Q: What does PBE0 give for the Ta-Cl pair (Ta_Zr–Cl_O) in m-ZrO2?
A: The metastable transition level above valence band (0/-1) is 5.46 eV and the metastable transition level above valence band (-1/-2) is 5.38 eV.